Simulation summary

1. trigonal Zr8Al4CN3 in P-3m1, P_{N} (site 2 of 2), 1 in every 9 substituted: DFT (r2SCAN) density of states N(E) averaged over approximately E_F ± 0.4 eV 0.359 states/eV per atom
2. orthorhombic LaCuAuGaGe in Imm2, 3:3 superlattice: BLYP density of states N(E) averaged over approximately E_F ± 0.4 eV 0.430 states/eV per atom
3. Pd6CuSn2 in P42/mnm, In substituting for Pd (13-fold site), 1 in 24: hybrid DFT (HSE06) density of states N(E) averaged over approximately E_F ± 0.4 eV 0.324 states/eV per atom
4. cubic Mn4Ru4Rh4Si3Ge in P-43m: DFT (PBEsol) density of states N(E) averaged over approximately E_F ± 0.4 eV 0.523 states/eV per atom, spin polarisation of the electronic states near the Fermi level 87.48 %, largest local spin magnetic moment μ_spin 3.297 μ_B, mixing enthalpy with respect to F-43m MnRuRhGe and F-43m MnRuRhSi 0.354 meV per atom
5. tetragonal La5CSe4 in I4, Te_{Se}, 1 in every 12 substituted: v2-sregTM density of states N(E) averaged over approximately E_F ± 0.4 eV 0.476 states/eV per atom
6. Nb3CON in Imm2: DFT (PBEsol) density of states N(E) averaged over approximately E_F ± 0.4 eV 0.192 states/eV per atom, Hill shear modulus 155.3 GPa, E_Hill 393.6 GPa, frequency of the highest optical mode at Γ in the computed cell 727.6 cm^-1, mixing enthalpy with respect to Amm2 Nb3CN2 and Amm2 Nb3CO2 -46.23 meV per atom, ν_VRH 0.267
7. monoclinic Ti3Nb3Ge4 in C2, Ga_{Ge} (site 2 of 3), 1 in every 12 substituted: HISS density of states N(E) averaged over approximately E_F ± 0.4 eV 0.298 states/eV per atom
8. tetragonal Rh2CuSn in I4/mmm: rVV10 density of states N(E) averaged over approximately E_F ± 0.4 eV 0.481 states/eV per atom
9. cubic IrCuAl2 in Fm-3m, Ga_{Al}, 1 in every 16 substituted: r2SCAN+SOC density of states N(E) averaged over approximately E_F ± 0.4 eV 0.358 states/eV per atom
10. Ba2Ag4Sn3Bi in P-4m2, neutral Ba-on-Ag antisite (site 2 of 3), 30-atom cell: hybrid DFT (HSE06) density of states N(E) averaged over approximately E_F ± 0.4 eV 0.395 states/eV per atom
11. tetragonal CrNi4 in I4/m: DFT (PBEsol) density of states N(E) averaged over approximately E_F ± 0.4 eV 1.344 states/eV per atom
12. Ti5Ga2Sn in Fmmm, Sb substituting for Sn, 1 in 4: r2SCAN+SOC density of states N(E) averaged over approximately E_F ± 0.4 eV 1.159 states/eV per atom
13. orthorhombic Ga2CrTeO8 in Cmmm: DFT (PBEsol) (remark: doubtful: the cell isn't fully relaxed) density of states N(E) averaged over approximately E_F ± 0.4 eV 0.214 states/eV per atom, spin polarisation of the electronic states near the Fermi level 58.20 %, largest local spin magnetic moment μ_spin 1.705 μ_B
14. Y4In2O in P21/m, +1% biaxial strain in the (001) plane: vdW-DF2 density of states N(E) averaged over approximately E_F ± 0.4 eV 0.711 states/eV per atom
15. tetragonal FeIn2Se4 in I-4: DFT (PBEsol) density of states N(E) averaged over approximately E_F ± 0.4 eV 0.406 states/eV per atom, spin polarisation of the electronic states near the Fermi level -90.18 %, largest local spin magnetic moment μ_spin 3.180 μ_B
16. monoclinic TaTi5O12 in C2/m: BEEF-vdW density of states N(E) averaged over approximately E_F ± 0.4 eV 0.503 states/eV per atom